Formula  Space group  Functional  Result
NbPd3Al2  P4/mmm  DFT-r2SCAN  volume of the conventional unit cell 88.92 Å³; number of atoms in the cell 6
Ni₂Zn₂Ga  P-3m1  DFT-r2SCAN  volume of the conventional unit cell (5 atoms) 67.40 Å³